DFT results

Q: What does r2SCAN+rVV10 give for Pbam PbZrO3(001), distorted by relaxation, on Fm-3m Ag(100) (remark: this method missed its lab check)?
A: The electronic contribution to the film's out-of-plane dielectric constant is 5.73.

Q: What does r2SCAN+rVV10 give for Pnma LaLuO3(001) on Fm-3m Ni(110) (remark: this method missed its lab check)?
A: The electronic contribution to the film's out-of-plane dielectric constant is 4.51.